Calculated properties

t-zirconium(IV) oxide; rigid-ion Morse (force field) (remark: doubtful); volume of the unit cell 66.04 Å³; number of formula units Z 2
orthorhombic CHN; HSE06+D3 (remark: doubtful: two programs disagree under rVV10); volume of the unit cell 82.15 Å³; number of formula units Z 2; volume per atom 13.69 Å³
Cu₃Ag₃Sn₂Bi₂ [No. 6]; DFT (LDA); volume of the unit cell (Z = 1) 191.6 Å³
FeO (iron monoxide) [No. 131]; DFT-r2SCAN; volume of the unit cell 45.88 Å³; number of atoms in the cell 4
HgSe (mercury(II) selenide) [No. 154]; SevenNet-l3i5 (machine-learned potential); volume of the unit cell 174.2 Å³; number of atoms in the cell 6; volume per atom 29.03 Å³
HfNbN₂ [No. 187]; PET-OMAD-S (machine-learned potential); volume of the unit cell (4 atoms) 43.54 Å³
BaAg4Zn [P-6m2]; DFT-r2SCAN; volume of the unit cell 133.1 Å³; number of formula units Z 1; volume per atom 22.19 Å³
Cu₃Ga₄AsSe₆ [No. 146]; DFT-r2SCAN; volume of the unit cell (hexagonal axes, Z = 3) 921.9 Å³
GaGeI₃ [No. 63]; r2SCAN+rVV10; volume of the unit cell (20 atoms) 672.8 Å³
CsCl-type LiHg [Pm-3m]; DFT-r2SCAN; volume of the unit cell (Z = 1) 35.86 Å³; volume per atom 17.93 Å³
MgRh2ZnGa2 [P-3m1]; DFT-HSE06; volume of the unit cell 86.65 Å³; number of formula units Z 1
HfZrTa₂V₄Ge₄ [No. 107]; MACE-MPA-0 (machine-learned potential); volume of the unit cell 383.2 Å³; number of formula units Z 2; volume per atom 15.97 Å³
B20 RuGe; LAK; volume of the unit cell (8 atoms) 118.4 Å³
FeSe2 [Pa-3]; DFT-PBEsol; volume of the unit cell (Z = 4) 183.9 Å³; volume per atom 15.33 Å³
Mn₂VTe₅ [No. 2]; r2SCAN+rVV10; volume of the unit cell (Z = 2) 416.5 Å³
Li3AuS2 [Ibam]; DFT-PBEsol; volume of the unit cell 405.8 Å³; number of atoms in the cell 24